Within HSE, FePt2Mn6 in C2/m (remark: not the ground state; doubtful: it includes the strain energy of another functional's geometry) is found to have a ΔEf of -0.19 eV atom⁻¹.
Within HSE, CaPdGa2Si in Imm2 (remark: doubtful: it includes the strain energy of another functional's geometry) is found to have a ΔEf of -0.63 eV atom⁻¹.
Pd6Zn2P in P-62m was studied in r²SCAN, where its ΔEf equals -0.47 eV atom⁻¹.
Within r²SCAN, Ba10CuRu4O20 in I4/m is found to have a ΔEf of -2.29 eV atom⁻¹.
SrGa2Te4 in Cccm was studied in LDA (remark: doubtful: it includes the strain energy of another functional's geometry), where its ΔEf equals -0.71 eV atom⁻¹.
NaMgBr3 in P-6c2 was studied in r2SCAN+rVV10, where its ΔEf equals -1.69 eV atom⁻¹.
Within r²SCAN, LaPt2Ga in P63/mmc is found to have a ΔEf of -1.07 eV atom⁻¹.
Rh3ZnGa2 in P4/mmm was studied in r²SCAN, where its ΔEf equals -0.70 eV atom⁻¹.
Within MACE-MPA-0 (machine-learned potential), Sn4O in Pm-3m is found to have a ΔEf of -0.34 eV atom⁻¹.
La4AgAuGa4 in Cm was studied in PET-OMAD-S (machine-learned potential), where its ΔEf equals -0.67 eV atom⁻¹.
Within GGA-PBEsol, NaPb2Fe2N3 in C2/c is found to have a ΔEf of 0.13 eV atom⁻¹.
Within r²SCAN, YPd5Al in P4/mmm is found to have a ΔEf of -0.78 eV atom⁻¹.
Au2HgGeS2Se2 in C2 was studied in LDA, where its ΔEf equals -0.14 eV atom⁻¹.
Within r2SCAN+D4, In4P3Sb in Amm2 is found to have a ΔEf of -0.28 eV atom⁻¹.
Ga3B2Sb5 in I-4m2 was studied in r²SCAN, where its ΔEf equals 0.12 eV atom⁻¹.
Within HSE, Nb3Ru4Mo in P4/mmm (remark: doubtful: it includes the strain energy of another functional's geometry) is found to have a ΔEf of -0.15 eV atom⁻¹.
Within r²SCAN, D03 Fe3Si is found to have a ΔEf of -0.21 eV atom⁻¹. Experiment gives it a formation enthalpy of -93.8 kJ/mol (298 K).
FeTh2Se5 in C2/c was studied in r²SCAN, where its ΔEf equals -1.60 eV atom⁻¹.
Within r2SCAN+rVV10, CdZn5S6 in R3m is found to have a ΔEf of -0.98 eV atom⁻¹.
Cr8N in P42/mnm was studied in r²SCAN, where its ΔEf equals -0.09 eV atom⁻¹.
Ti3Fe5P4 in Pm was studied in r²SCAN, where its ΔEf equals -0.81 eV atom⁻¹.
Within LDA, Li2HgCl3I in P1 is found to have a ΔEf of -1.36 eV atom⁻¹.
Ru2ZnAl3 in Cmmm was studied in vdW-DF3-opt1, where its ΔEf equals -0.50 eV atom⁻¹.
GaPdMn2N in P4/mmm was studied in HSE (remark: not the ground state; doubtful: it includes the strain energy of another functional's geometry), where its ΔEf equals -0.12 eV atom⁻¹.